Simulation summary

monoclinic Se4SiSn2 (space group P21/m)
functional: r2SCAN+rVV10
effective mass of holes at 18° to the ab-plane normal: 0.30 m_e
hole effective mass mh* at 18° from [100]: 0.39 m_e
hole effective mass along the b axis: 1.4 m_e

tetragonal O5Pd2Y2 (space group P42/m)
functional: DFT (r2SCAN)
in-plane (ab) hole effective mass: 3.1 m_e
hole mass parallel to the c-axis: 3.6 m_e

monoclinic GeMnNa2O4 (space group Pc)
functional: r2SCAN+U
hole eff. mass (22° from bc-plane normal): 17 m_e
effective hole mass 2° away from the [10−1] direction: 29 m_e

hexagonal CmHBr2 (space group P63/mmc)
functional: r2SCAN+rVV10
in-plane (ab) hole effective mass: 1.5 m_e
hole mass parallel to the c-axis: 1.2 m_e